DFT-r2SCAN predicts that Er3O2F5 (space group Pnma) has a conduction-band Fröhlich electron–phonon coupling constant of 3.22, a conduction-band polaron binding energy of 174 meV, a polaron-renormalized electron effective mass of 1.1 m_0, a valence-band Fröhlich constant of 9.19 and an effective LO phonon energy ħω_LO of 52 meV.
DFT-HSE06 gives the Ba2ZnO3 (001) surface (space group C2/c, monoclinic) (O termination above Ba, from the bulk band edges) a conduction band minimum below the vacuum level of 0.68 eV.
SOGGA gives TiNb2Co8Al (space group Fmm2, orthorhombic) a calculated E_gap of 0.00 eV.
SevenNet-l3i5 (machine-learned potential) predicts that Ti2Pd3NiGe3 (space group Amm2, orthorhombic) (+3% biaxial strain in the (001) plane, other dimensions held) has a ΔE vs. the undeformed cell of 25.59 meV atom⁻¹ and a mean biaxial stress (tension positive) of 8.225 GPa.
r2SCAN+rVV10 gives Cs5RbH6 (space group C2/m, monoclinic) a m_h* (3° from a) of 0.81 m_0 and an effective hole mass at right angles to that direction of 0.83 m_0.
r2SCAN+rVV10 gives BaS2 (space group Immm) a S quadrupolar coupling magnitude of 46.1 MHz and a highest NQR transition frequency for S of 23.1 MHz.
DFT-r2SCAN gives Zr3MoAl8 (space group R3m, rhombohedral) a B_0 of 131 GPa.
r2SCAN+U predicts that andrémeyerite (BaFe2Si2O7) has an energy above the convex hull of 0.0 meV atom⁻¹ and a mass density of 4.28 g/cc. Experiment gives BaFe2Si2O7 (P21/c) a density of 4.15 g/cm³ (andremeyerite, single crystal, natural crystal, minor Mn and Mg).
DFT-r2SCAN predicts that Ti6Rh5Zn (space group C2/m, monoclinic) has a Drude plasma frequency of 2.13 eV, a √⟨v_F²⟩ of 1.90 ×10⁵ m/s, a figure of merit ρ_0λ of 23.0 ×10⁻¹⁶ Ω m², an ω_p,min of 1.80 eV, a maximum Drude plasma frequency of 2.42 eV and a ρλ product along the best axis of 19.4 ×10⁻¹⁶ Ω m².
DFT-r2SCAN predicts that Sc4AlC2S (space group P-6m2) has a B_0 of 107 GPa.
DFT-r2SCAN predicts that the NaNiO6I (11-20) surface (space group P312, trigonal) (7.4 Å film) has a total magnetic moment per atom of 0.15 μB per atom.
DFT (LDA) gives Zr8CuRuRh2 (space group I4/mmm, tetragonal) a density of states N(E) averaged over approximately E_F ± 0.4 eV of 0.761 states/eV per atom.